Computed values

crystal  space group  system  theory  energy of oxygen adsorption with the Heyd–Scuseria–Ernzerhof (HSE06) functional [eV]
monoclinic Sc2GeO5(2 0 -1) slab  C2/c, monoclinic  slab: large  the study of adsorption in HSE06 (starting from r²SCAN's structures)  3.29